Calculated properties

crystal  space group  method  volume of the conventional unit cell (hexagonal axes) [Å³]  number of atoms in the cell  volume per atom [Å³]
CdTiO3  R3c  DFT-PBEsol  337.3  30  11.24